Cs2PdF5 in P4/mmm | r²SCAN | formation enthalpy -2.38 eV/atom
LiCe3(PO4)4 in P1 | r²SCAN+U | formation enthalpy -3.08 eV/atom
tetragonal Fe3MnSi8 in P4/mmm | r²SCAN | formation enthalpy -0.20 eV/atom
BaCeCo2O6 in P4/mmm | r²SCAN | formation enthalpy -2.27 eV/atom
orthorhombic AlCo2La2 in Cmmm | r²SCAN | formation enthalpy -0.13 eV/atom
Hf4C in Pm-3m | r²SCAN | formation enthalpy -0.32 eV/atom
tetragonal BaNi2P4 in I4/mmm | PBEsol | formation enthalpy -0.75 eV/atom
trigonal Pd2ScTe3 in P-3m1 | TM (remark: doubtful: it relaxed to a cell whose proportions differ from the given one's by over 8%) | formation enthalpy -0.53 eV/atom
tetragonal AgCd2InSe4 in I-42m | PBEsol+D3(BJ) (remark: doubtful: it includes the strain energy of another functional's geometry) | formation enthalpy -0.36 eV/atom
monoclinic IrO5Sc2 in C2/c | r²SCAN | formation enthalpy -2.64 eV/atom
Hf2Ti3N5 in R-3m | r²SCAN | formation enthalpy -1.89 eV/atom
rhombohedral BiO14Ru4Yb3 in R-3m | r²SCAN | formation enthalpy -2.01 eV/atom
Zr3Ni3As4 in I-43d | r²SCAN | formation enthalpy -0.94 eV/atom
LaNi3Ga4 in P4/mmm | r²SCAN | formation enthalpy -0.45 eV/atom
orthorhombic Na2S5 (disodium pentasulfide) in Pnma | HSE06 | formation enthalpy -0.51 eV/atom; vs measured: formation enthalpy -410 kJ/mol (298.15 K)
monoclinic BrLiO2Te in P21/m | r²SCAN+rVV10 | formation enthalpy -1.38 eV/atom